First-principles data

Crystal & Symmetry & Functional & Real relative permittivity (n² − k²) at 633 nm & ε2 at 633 nm \\
\hline
YTa2Ru2 & I4/mmm & r²SCAN & 6.2 & 18 \\
Hf3Bi & Cmcm & r²SCAN & 4.2 & 23 \\
SrMgIn2 & P4/mmm & r²SCAN & -11 & 11 \\
CoGe4 & I4/mmm & r²SCAN & 5.7 & 20 \\
CuSnP2 & I-42d & r²SCAN & 3.5 & 2.5 \\
CaCu3Se3 & R-3 & r²SCAN & 4.9 & 1.1 \\
Rh3Zn & Cmmm & r²SCAN & -24 & 21 \\
BaAgTe2S4 & I-42m & r2SCAN+rVV10 & -2.9 & 8.9 \\
MgPdZn2Ga & Cmcm & r²SCAN & -7.1 & 26 \\
Ti5Fe4Al & P4/mmm & r²SCAN & 3.3 & 22 \\
Ca5Ag2N2 & C2/m & r2SCAN+rVV10 & 1.4 & 13 \\
Ca4Pd3Ag & Pmm2 & r²SCAN & -7.1 & 13 \\
MgPt2B & P6222 & r²SCAN & -4.3 & 14 \\
ScZr2Pd2 & P4/mbm & r²SCAN & -6.5 & 20 \\
InSbSe2 & R-3m & r2SCAN+rVV10 & -17 & 38 \\
Ca2Pt3InSi4 & P-4m2 & r²SCAN & -5.2 & 11 \\
Fe7Ge & I4/mmm & r²SCAN & -5.9 & 20 \\
BaPd5P3 & Cmcm & r²SCAN & -0.04 & 17 \\
ZnSn2 & Fm-3m & r²SCAN & -31 & 8.0 \\
Nb6CrRu5 & Cmmm & r²SCAN & 9.5 & 32 \\
Hf3ZrBN3 & Pm-3m & r²SCAN & -4.4 & 12 \\